Computed values

formula & symmetry & case & method & result \\
\hline
CsGaS2-mC16 & C2/c & electron carriers & r2SCAN + SOC & maximum PF/τ at 300 K 20 ×10¹⁰ W/(m K² s); maximum PF/τ at 600 K 42 ×10¹⁰ W/(m K² s); maximum PF/τ at 900 K 55 ×10¹⁰ W/(m K² s) \\
TlAs4O6I & P6/mmm & - & r2SCAN + SOC & valence-band spin splitting 0.00 meV; spin-splitting coefficient αVB 0.00 eV Å; magnitude of the conduction-band spin splitting 0.00 meV; spin-splitting coefficient α for conduction electrons 0.00 eV Å \\
beta-hafnium molybdate & C2/c & Mo_Hf & DD-RSH-CAM & ε(+2/+1) − Ev 2.50 eV; Ec − ε(+2/+1) 3.05 eV; ε(+1/0) − Ev 3.22 eV; Ec − ε(+1/0) 2.33 eV \\
LiCaGdS3 & C2/m & - & r2SCAN & magnetic moment 0.00 Bohr magnetons per atom \\